When Sr6Ga5 in Immm is calculated with DFT-r2SCAN, the states at the Fermi level per eV per atom of its element (Sr 4d) is 0.30, the states at the Fermi level per eV per atom of its element (Ga 4s) is 0.020 and the states at the Fermi level per eV per atom of its element (Ga 4p) is 0.48.